Calculated properties

According to r2SCAN meta-GGA, Sc₂CoPdC in P4/mmm, No. 123 has a ΔE_hull of 26 meV/atom, an atomisation energy per atom of 5.49 eV/atom, a N(EF) of 0.52 per eV per atom, a bare electronic specific heat coefficient γ of 6.10 mJ/(mol K²) and a crystal density of 5.94 g/cm³. At the r²SCAN+rVV10 level, wurtzite HgS in P63mc shows a ΔE_hull of 44 meV/atom, an atomisation energy per atom of 2.11 eV/atom, a N(EF) of 0.003 per eV per atom, a bare electronic specific heat coefficient γ of 0.014 mJ/(mol K²), a crystal density of 7.54 g/cm³ and a spin-orbit-corrected formation energy per atom of -0.210 eV/atom. In the lab, HgS (P3121) shows a formation enthalpy of -58.16 kJ/mol (298 K, red form). In the lab, HgS (phase not stated) shows a cohesive energy of 398.3 kJ/mol (298 K) and a density of 8.09 g/cm³. At the PBEsol+DMFT level, TiCo7 in P-6m2 shows a γel of 61.312 mJ/(mol K²). At the PBEsol+DMFT level, Zr2Nb2CN in P2/m shows a γel of 5.388 mJ/(mol K²). At the r2SCAN meta-GGA level, Sc₂RuAl₃ in P6₃/mmc, No. 194 shows a CV at 50 K of 22.8 J/(mol K), a CV at 100 K of 71.4 J/(mol K), a CV at 200 K of 118.8 J/(mol K), a CV at 298 K of 133.8 J/(mol K), a CV at 600 K of 145.8 J/(mol K) and a CV at 1000 K of 148.2 J/(mol K). According to r2SCAN meta-GGA, Pt in Fm3̄m, No. 225 has a ΔE_hull of 0.0 meV/atom, an atomisation energy per atom of 5.68 eV/atom, a bare electronic specific heat coefficient γ of 4.52 mJ/(mol K²), a crystal density of 21.19 g/cm³ and a N(EF) with SOC of 1.70 per eV per atom. Experimentally, it has a cohesive energy of 564 kJ/mol (fcc, 0 K), a Sommerfeld coefficient of 6.41 mJ/(mol K²) and a density of 21450 kg/m³ (cubic, 293 K). At the r2SCAN meta-GGA level, LaPdGa2Al4 in P4/mmm shows a ΔE_hull of 0.0 meV/atom, an atomisation energy per atom of 4.18 eV/atom, a N(EF) of 0.22 per eV per atom, a bare electronic specific heat coefficient γ of 4.24 mJ/(mol K²) and a crystal density of 5.42 g/cm³. According to r2SCAN meta-GGA, TiCoRuZn in P4mm, No. 99 has a ΔE_hull of 111 meV/atom, an atomisation energy per atom of 4.63 eV/atom, a N(EF) of 0.53 per eV per atom, a bare electronic specific heat coefficient γ of 4.96 mJ/(mol K²) and a crystal density of 8.58 g/cm³. According to PBEsol+DMFT, TiAg₅ in P4/mmm, No. 123 has a γel of 14.970 mJ/(mol K²). At the r2SCAN meta-GGA level, Np₂AsH₂Se in P3̄m1, No. 164 shows a ΔE_hull of 0.0 meV/atom, an atomisation energy per atom of 4.34 eV/atom, a N(EF) of 0.62 per eV per atom, a bare electronic specific heat coefficient γ of 8.70 mJ/(mol K²), a crystal density of 10.02 g/cm³ and a spin-orbit-corrected formation energy per atom of -1.177 eV/atom. At the r2SCAN meta-GGA level, Ca₂Ag₃Zn₅ in P4̄m2, No. 115 shows a ΔE_hull of 60 meV/atom, an atomisation energy per atom of 2.21 eV/atom, a N(EF) of 0.40 per eV per atom, a bare electronic specific heat coefficient γ of 9.4 mJ/(mol K²) and a crystal density of 6.17 g/cm³. According to r2SCAN meta-GGA, B₂AsSb in P4̄m2, No. 115 has a third-law entropy at 298.15 K of 72.68 J/(mol K).